Computed values

gallium tin oxide GaSnO2 (space group R-3m, No. 166) | r2SCAN | net magnetic moment: 0.00 μB per formula unit
strontium protactinium oxide Sr3PaO6 (space group R-3, No. 148) | r2SCAN | net magnetic moment: 1.0 μB per formula unit
SrCaHfRuO6 (space group F-43m, No. 216) | PBE (remark: another spin order may be lower) | net magnetic moment: 2.0 μB per formula unit
nickel niobium oxide NiNb2O6 (space group P-31m, No. 162) | r2SCAN+U | net magnetic moment: 0.00 μB per formula unit
Ta-Al compound Ta4Al3 (space group P6/mmm, No. 191) | r2SCAN | net magnetic moment: 0.00 μB per formula unit
NbVCr (space group Imma) | r2SCAN (remark: the magnetic order is undecided) | net magnetic moment: 0.00 μB per formula unit
NaGaSiTe4 (space group I-4, No. 82) | r2SCAN+rVV10 | net magnetic moment: 0.00 μB per formula unit
lithium telluride Li3Te2 (space group C2, No. 5) | r2SCAN | net magnetic moment: 0.00 μB per formula unit
Hf-Ta-W-Sn compound HfTaWSn (space group Cmcm, No. 63) | PBEsol | net magnetic moment: 0.00 μB per formula unit
Co12Al11P (space group C2/m) | r2SCAN | net magnetic moment: 0.00 μB per formula unit
magnesium nickel oxide MgNiO2 (space group Fd-3m, No. 227) | r2SCAN+U | net magnetic moment: 2.0 μB per formula unit
V-Co compound VCo (space group Pm-3m, No. 221) | r2SCAN | net magnetic moment: 1.97 μB per formula unit
Gd-Ni-Bi compound GdNiBi2 (space group P4/nmm, No. 129) | EV93 (remark: another spin order may be lower) | net magnetic moment: 7.00 μB per formula unit
Ca-Pd-Cd compound Ca2Pd2Cd (space group Immm, No. 71) | r2SCAN | net magnetic moment: 0.00 μB per formula unit
iron phosphide Fe4P (space group Pm-3m, No. 221) | PBEsol (remark: another spin order may be lower) | net magnetic moment: 9.25 μB per formula unit
CuCdSi3As5 (space group C2, No. 5) | r2SCAN+rVV10 | net magnetic moment: 0.00 μB per formula unit